Ba2 O6 Sr1 W1 in P2₁/c by r²SCAN -> unit cell volume (20 atoms) 317.0 Å³
Ir3Rh3Co10 in C2 by GGA-PBEsol -> unit cell volume 373.9 Å³, number of formula units Z 2
Ce1 I6 Na1 Rb2 in Fm-3m by r2SCAN+U -> unit cell volume (40 atoms) 1916 Å³, volume per atom 47.89 Å³
Ir3 Pt1 in R-3m by GGA-PBEsol -> unit cell volume (hexagonal axes, Z = 3) 171.5 Å³
Ga2 Mg2 N4 Sr1 in Cm by r²SCAN -> unit cell volume 230.9 Å³, number of atoms in the cell 18
CaMg5Al2 in C2/m by GGA-PBEsol -> unit cell volume 364.1 Å³, number of formula units Z 2, volume per atom 22.76 Å³
Y4AlSe2 in Cmcm by r²SCAN -> unit cell volume 740.0 Å³, number of atoms in the cell 28
Pb4GeSi7 in P3m1 by r²SCAN -> unit cell volume (12 atoms) 320.5 Å³
B2 Mn1 in R-3m by r²SCAN -> unit cell volume (hexagonal axes) 135.2 Å³, number of atoms in the cell 18, volume per atom 7.510 Å³
Ga3 Te1 Y4 in Cmcm by r²SCAN -> unit cell volume (32 atoms) 807.0 Å³
O8 Ti1 Zr3 in Pmm2 by MACE-MPA-0 (machine-learned potential) -> unit cell volume 138.3 Å³, number of formula units Z 1, volume per atom 11.52 Å³
Ba3 Br10 Pb2 in Pnma by r2SCAN+rVV10 -> unit cell volume 1936 Å³, number of atoms in the cell 60
Sn3InO in Pm-3m by r2SCAN+D3(BJ) -> unit cell volume 113.0 Å³, number of atoms in the cell 5
C1 N3 Ti4 in Cmmm by GFN1-xTB (tight binding) -> unit cell volume (Z = 2) 150.0 Å³, volume per atom 9.373 Å³
Ba1 C2 N2 S2 in C2/c by r²SCAN -> unit cell volume (28 atoms) 611.5 Å³
Al1 As2 Ga1 in P3m1 by GGA-PBEsol -> unit cell volume 91.28 Å³, number of formula units Z 1